Simulation summary

Within r²SCAN+rVV10 with HSE06 band edges, F on Te's site in Ga2Te5 (space group Cmc21) (site 4a at 0 0.14 0.57, in the growth that favours it most) is found to have a formation energy at the VBM for charge state +1 of 0.53 eV, a formation energy at the VBM for charge state 0 of 1.41 eV and a formation energy at the VBM for charge state -1 of 1.98 eV.
Interstitial K in K3P6N11 (space group P4132) (in equilibrium with the phases into which the crystal would decompose) was studied in r²SCAN with HSE06 band edges, where its formation energy at the VBM for charge state 0 equals 3.61 eV and its formation energy at the VBM for charge state -1 equals 9.57 eV.
A lithium dopant on a beryllium site in ordered BeTe0.5Se0.5 (space group I-42d) (in the growth that favours it most) was studied in r²SCAN with HSE06 band edges (remark: further charges may be stable), where its formation energy at the VBM for charge state 0 equals 1.26 eV and its formation energy at the VBM for charge state -1 equals 1.75 eV.
Within r²SCAN with HSE06 band edges, O vacancy in SmOF (space group R-3m) (in the growth that favours it most) (remark: further charges may be stable) is found to have a formation energy at the VBM for charge state +2 of -7.54 eV, a formation energy at the VBM for charge state +1 of -3.77 eV, a formation energy at the VBM for charge state 0 of 0.75 eV, a formation energy at the VBM for charge state -1 of 6.29 eV and a formation energy at the VBM for charge state -2 of 12.00 eV.